Calculated properties

| Formula | Space group | Functional | Remark | Bulk modulus divided by modulus of rigidity | Speed of sound (longitudinal) [km s⁻¹] | S-wave velocity V_S [km s⁻¹] | Average sound speed v_avg [km s⁻¹] | Debye temperature θ_D [K] | Theoretical minimum κ_L [W/(m K)] |
|---|---|---|---|---|---|---|---|---|---|
| V3Sb(PO4)6 | No. 1 | r2SCAN meta-GGA | - | 1.33 | 6.20 | 3.80 | 4.20 | 534 | 1.4 |
| K2PtTe2 | Immm | r²SCAN+rVV10 | - | 2.24 | 2.86 | 1.52 | 1.69 | 159 | 0.33 |
| ZnSO4 | No. 82 | r2SCAN meta-GGA | - | 1.87 | 3.28 | 1.83 | 2.04 | 246 | 0.64 |
| TiNiZnAl | F-43m | r2SCAN meta-GGA | metallic, and in good metals electrons carry most of the heat | 2.44 | 6.15 | 3.16 | 3.54 | 444 | 1.2 |
| Mg2Ru2Ge | No. 127 | r2SCAN meta-GGA | metallic, and in good metals electrons carry most of the heat | 2.49 | 5.44 | 2.78 | 3.12 | 363 | 0.94 |
| Co3Ge2 | R-3m | r2SCAN meta-GGA | metallic, and in good metals electrons carry most of the heat | 1.84 | 5.65 | 3.18 | 3.53 | 448 | 1.2 |
| Ba2MgAl2As4 | No. 12 | r²SCAN+rVV10 | - | 1.73 | 4.35 | 2.49 | 2.77 | 280 | 0.60 |
| Y3Mg3Ir2Au | No. 189 | r2SCAN meta-GGA | metallic, and in good metals electrons carry most of the heat | 2.76 | 4.11 | 2.03 | 2.28 | 246 | 0.60 |
| SrHf(PO4)2 | No. 147 | r2SCAN meta-GGA | - | 1.13 | 4.20 | 2.68 | 2.94 | 366 | 0.93 |
| DyAuSn | No. 186 | r2SCAN meta-GGA | metallic, and in good metals electrons carry most of the heat | 1.83 | 3.65 | 2.05 | 2.28 | 238 | 0.53 |
| La2Fe2In | No. 71 | r2SCAN meta-GGA | metallic, and in good metals electrons carry most of the heat | 2.20 | 3.63 | 1.93 | 2.16 | 222 | 0.50 |
| Cs3Ag3Sb2 | No. 166 | r²SCAN+rVV10 | - | 2.57 | 2.34 | 1.18 | 1.33 | 119 | 0.24 |
| Ti8Sn | No. 139 | r2SCAN meta-GGA | metallic, and in good metals electrons carry most of the heat | 2.51 | 5.69 | 2.90 | 3.25 | 372 | 0.94 |
| chalcopyrite BeSnN2 | - | r2SCAN meta-GGA | - | 1.68 | 7.19 | 4.14 | 4.60 | 616 | 1.7 |
| Tutton salt Cs2Mn(SeO4)2·6H2O | - | r²SCAN+U | - | 2.92 | 3.35 | 1.62 | 1.82 | 233 | 0.68 |
| NiSnSe | No. 198 | r2SCAN meta-GGA | metallic, and in good metals electrons carry most of the heat | 1.80 | 4.73 | 2.67 | 2.97 | 334 | 0.80 |